DFT results

Task: estimate the r2SCAN+rVV10 result for NaInSe₂ [R3̄m].
Answer: r2SCAN-BTE phonon thermal conductivity at 300 K, maximised over all directions 2.68 W/(m K)